According to DFT (r2SCAN), Al3 Na4 O13 Si3 in C2 has a cell volume per atom of 14.4 Å3/atom.
At the DFT (r2SCAN) level, LaRh4In4 in I4/mmm shows a cell volume per atom of 19.6 Å3/atom.